DFT-LDA run on In3AlNSb3 [Amm2] finished: volume of the conventional unit cell (16 atoms) = 431.6 Å³, volume per atom = 26.98 Å³
r²SCAN run on Ca2Mg3N4 [P63/mmc] finished: volume of the conventional unit cell (Z = 2) = 228.2 Å³
GGA-PBE run on PbCdSnTe3 [Cm] finished: volume of the conventional unit cell = 798.6 Å³, number of atoms in the cell = 24, volume per atom = 33.27 Å³
GGA-PBEsol run on IrAl2 [P4/mmm] finished: volume of the conventional unit cell = 50.70 Å³, number of atoms in the cell = 3
DFT-LDA run on Pt4Zn3Al [I4/mmm] finished: volume of the conventional unit cell = 220.2 Å³, number of formula units Z = 2
r²SCAN run on Cu2Ag7 [I4/mmm] finished: volume of the conventional unit cell = 287.6 Å³, number of atoms in the cell = 18, volume per atom = 15.98 Å³
PET-OMAD-S (machine-learned potential) run on Ca2NCl [R-3m] finished: volume of the conventional unit cell (hexagonal axes) = 221.0 Å³, number of atoms in the cell = 12
rev-vdW-DF2 run on PtSnReS6 [P3m1] finished: volume of the conventional unit cell (Z = 1) = 177.8 Å³, volume per atom = 19.76 Å³
GGA-PBE run on Ir2RhCoAl4 [P4/mmm] finished: volume of the conventional unit cell = 105.7 Å³, number of atoms in the cell = 8
HSE06+D3 run on Sb7PS12 [Pm] finished: volume of the conventional unit cell = 484.5 Å³, number of atoms in the cell = 20, volume per atom = 24.23 Å³
r²SCAN run on Sr2Gd2O5 [P4/mmm] finished: volume of the conventional unit cell (Z = 1) = 157.1 Å³
MACE-MPA-0 (machine-learned potential) run on MnP-type NiSi [Pnma] finished: volume of the conventional unit cell = 96.62 Å³, number of atoms in the cell = 8, volume per atom = 12.08 Å³
MACE-MPA-0 (machine-learned potential) run on YSb2 [P4/nmm] finished: volume of the conventional unit cell = 168.8 Å³, number of atoms in the cell = 6
r²SCAN run on TlMgIO6 [P312] finished: volume of the conventional unit cell = 109.2 Å³, number of atoms in the cell = 9
r²SCAN+rVV10 run on TaO2(ClO2) [C2/m] finished: volume of the conventional unit cell (24 atoms) = 352.6 Å³
r²SCAN+rVV10 run on C13H9CdN5S5 [P-1] finished: volume of the conventional unit cell (Z = 2) = 895.0 Å³
MS-B86bl run on MgGa2Se4 (magnesium gallium selenide) [P-42m] finished: volume of the conventional unit cell (7 atoms) = 183.7 Å³
GGA-PBEsol run on Ta5Mo4Ni [P4/mmm] finished: volume of the conventional unit cell (10 atoms) = 159.1 Å³
DFT-LDA run on FeCl2 (ferrous chloride) [C2/m] (remark: not the ground state) finished: volume of the conventional unit cell = 112.1 Å³, number of atoms in the cell = 6
GGA-PBE run on Ni2PAsS2 [P21] finished: volume of the conventional unit cell = 178.7 Å³, number of formula units Z = 2, volume per atom = 14.89 Å³
r²SCAN run on Y2In5Ge [Pmmm] finished: volume of the conventional unit cell = 190.6 Å³, number of formula units Z = 1
r²SCAN run on Ti5Ge [P21/m] finished: volume of the conventional unit cell (24 atoms) = 394.8 Å³, volume per atom = 16.45 Å³
SG4 run on NbSe4 [P4/mcc] finished: volume of the conventional unit cell (10 atoms) = 217.8 Å³
r²SCAN+rVV10 run on Ag2CdSnSe2S2 [C2] finished: volume of the conventional unit cell = 411.7 Å³, number of formula units Z = 2